Formula  Symmetry  System  Method  Remark  Result
half-Heusler PdYSb  F-43m  -  HSE06  -  calculated Eg 0.47 eV
trigonal MgCa2S3  P-3m1  -  r2SCAN  -  hull distance 26 meV per atom; E_coh 4.63 eV/atom; calculated density 2.62 g/cc
tetragonal Pd7GeSb2  I4/mmm  -  r2SCAN  -  zz component of the Ge electric-field-gradient tensor in its principal axis system -1.34 ×10²¹ V/m²; ηQ(Ge) 0.00; abs(CQ) for Ge 6.34 MHz; highest zero-field quadrupole resonance frequency of the Ge nuclei 1.06 MHz; zz component of the Sb electric-field-gradient tensor in its principal axis system -10.5 ×10²¹ V/m²; ηQ(Sb) 0.00
TaPt3S4Se4  P3m1  Te substituting for S (site 4 of 4), 1 in 12  MS1  doubtful: it includes the strain energy of another functional's geometry  energy of substitution 0.91 eV
rhombohedral Sn8NaK7O12  R3  (01-12) face  r2SCAN  -  surface energy γ 0.52 J m⁻²
orthorhombic MnAs2  Pnnm  -  PBEsol+SOC  -  N(E) within ~0.2 eV of EF 0.384 states/eV per atom; highest spin moment of any atom 1.057 Bohr magnetons; max. abs. orbital moment on a single atom 0.031 Bohr magnetons
AgAlSi2O6  C2/c  -  r2SCAN  -  hull distance 45 meV per atom; E_coh 5.92 eV/atom; calculated density 3.65 g/cc
monoclinic CrAgTl2Br6  P21/c  -  r2SCAN+U+rVV10  -  ΔHf -0.86 eV/atom
orthorhombic NbTaB4  Immm  -  r2SCAN  -  g(EF) 0.32 per eV per atom
monoclinic AlScO3  P21/m  at 300 K  r2SCAN  -  frequency at 50% cumulative lattice thermal conductivity for 100 nm grains 151 1/cm; frequency at 90% cumulative lattice thermal conductivity for 100 nm grains 344 1/cm
Ra2Cu2NpSe5  C2/m  -  r2SCAN+rVV10  -  hull distance 0.0 meV per atom; E_coh 4.54 eV/atom; calculated density 7.49 g/cc; DFT+SOC formation energy -1.526 eV/atom
monoclinic Ca5Sb2Te2  C2/m  -  HSE06  -  calculated Eg 1.12 eV
Mn7FeAl8  I4/mmm  close pair  HSE12s  -  N(E) within ~0.4 eV of EF 0.282 states/eV per atom; spin polarization P close to the Fermi level -43.04 %; total spin moment per cell 53.65 Bohr magnetons; highest spin moment of any atom 3.877 Bohr magnetons
half-Heusler PbPtZr  -  -  r2SCAN  -  elastic tensor component C11 203 GPa; elastic tensor component C12 99.6 GPa; elastic tensor component C44 63.9 GPa
La2InSn9  P4/mmm  -  r2SCAN  -  g(EF) 0.44 per eV per atom
P42/mnm ZnF2(101) on P42/mnm TiO2(101), fit 2  -  -  r2SCAN+rVV10  -  work of separation per unit area 2.19 J m⁻²; minimum distance across the interface d_min 2.02 Å; interface dipole (ID) 0.908 eV